Mg4Sb2O [No. 139] | r2SCAN meta-GGA | α_e: 0.620 | conduction-band polaron binding energy: 25 meV | polaronic electron mass: 0.29 m_e | Fröhlich α (holes): 0.757 | polaron binding energy for holes: 30 meV | hole polaron effective mass: 0.41 m_e
BaCe(PO4)2 [No. 5] | HSE06 hybrid DFT | calculated VBM–CBM gap: 3.04 eV
C3H6N8O3 [No. 14] | r²SCAN+rVV10 shifted to the HSE06 gap | photon energy hν at the 1 per micron onset of direct absorption: 3.84 eV | calculated E_onset − E_g: 0.11 eV | photon energy hν at the 10 per micron onset of direct absorption: 4.02 eV | α_dir(589 nm): 0.00 per μm | limiting efficiency of a 0.5-micrometre-thick solar cell based on the direct absorption spectrum: 0.2 %
Ti2TaAl [No. 123] | r2SCAN meta-GGA | minimum Ti–Ta interatomic distance: 2.79 Å | minimum Ti–Al interatomic distance: 2.82 Å
Rb2(AsF6)F2 [No. 12] | r2SCAN meta-GGA | As quadrupolar coupling magnitude: 17.0 MHz | As NQR frequency ν_NQR (highest line): 8.52 MHz
YScO4 [Cm] | MACE-MPA-0 (machine-learned potential) | volume per atom: 12.1 Å³/atom
EuMg2Ge2 [No. 139] | PET-OMat-S (machine-learned potential) | shear modulus (VRH average): 27.88 GPa | Young's modulus (Voigt–Reuss–Hill average): 70.03 GPa | elastic modulus C11: 95.64 GPa | elastic modulus C12: 12.88 GPa | elastic modulus C13: 33.57 GPa | elastic modulus C33: 79.10 GPa
Rb3NpF6 [No. 14] | r2SCAN meta-GGA | net spin moment: 0.40 Bohr magnetons per atom